{"compound": "NiIr3", "space_group": "No. 139", "method": "DFT-r2SCAN", "abs. cross section per particle volume (small sphere in water, 400–700 nm) [μm²/μm³]": 7.0, "abs. cross section per particle volume (small sphere in water, 700–1350 nm) [μm²/μm³]": 1.9}
{"compound": "Ba2CuAu4Ga3", "space_group": "No. 115", "method": "DFT-r2SCAN", "abs. cross section per particle volume (small sphere in water, 400–700 nm) [μm²/μm³]": 24, "abs. cross section per particle volume (small sphere in water, 700–1350 nm) [μm²/μm³]": 5.2}
{"compound": "La2PtCu3Ge4", "space_group": "No. 115", "method": "DFT-r2SCAN", "abs. cross section per particle volume (small sphere in water, 400–700 nm) [μm²/μm³]": 18, "abs. cross section per particle volume (small sphere in water, 700–1350 nm) [μm²/μm³]": 6.8}
{"compound": "Ag3Au2Ga", "space_group": "No. 25", "method": "DFT-r2SCAN", "abs. cross section per particle volume (small sphere in water, 400–700 nm) [μm²/μm³]": 23, "abs. cross section per particle volume (small sphere in water, 700–1350 nm) [μm²/μm³]": 2.2}
{"compound": "Ta2Nb10RuAu3", "space_group": "No. 47", "method": "DFT-r2SCAN", "abs. cross section per particle volume (small sphere in water, 400–700 nm) [μm²/μm³]": 10, "abs. cross section per particle volume (small sphere in water, 700–1350 nm) [μm²/μm³]": 3.0}
{"compound": "TiPd14In", "space_group": "No. 123", "method": "DFT-r2SCAN", "abs. cross section per particle volume (small sphere in water, 400–700 nm) [μm²/μm³]": 14, "abs. cross section per particle volume (small sphere in water, 700–1350 nm) [μm²/μm³]": 3.3}
{"compound": "YPdCuSn2", "space_group": "No. 119", "method": "DFT-r2SCAN", "abs. cross section per particle volume (small sphere in water, 400–700 nm) [μm²/μm³]": 19, "abs. cross section per particle volume (small sphere in water, 700–1350 nm) [μm²/μm³]": 7.4}
{"compound": "rock-salt SnTe", "method": "r2SCAN+rVV10", "abs. cross section per particle volume (small sphere in water, 400–700 nm) [μm²/μm³]": 7.8, "abs. cross section per particle volume (small sphere in water, 700–1350 nm) [μm²/μm³]": 1.6}
{"compound": "Ti3TaW", "space_group": "C2/m", "method": "DFT-r2SCAN", "abs. cross section per particle volume (small sphere in water, 400–700 nm) [μm²/μm³]": 13, "abs. cross section per particle volume (small sphere in water, 700–1350 nm) [μm²/μm³]": 4.9}
{"compound": "RhAuZn4", "space_group": "No. 71", "method": "DFT-r2SCAN", "abs. cross section per particle volume (small sphere in water, 400–700 nm) [μm²/μm³]": 17, "abs. cross section per particle volume (small sphere in water, 700–1350 nm) [μm²/μm³]": 5.1}
{"compound": "Ba2Ca3Al5Sn", "space_group": "No. 187", "method": "DFT-r2SCAN", "abs. cross section per particle volume (small sphere in water, 400–700 nm) [μm²/μm³]": 18, "abs. cross section per particle volume (small sphere in water, 700–1350 nm) [μm²/μm³]": 5.0}
{"compound": "CoGa5", "space_group": "No. 140", "method": "DFT-r2SCAN", "abs. cross section per particle volume (small sphere in water, 400–700 nm) [μm²/μm³]": 6.5, "abs. cross section per particle volume (small sphere in water, 700–1350 nm) [μm²/μm³]": 1.7}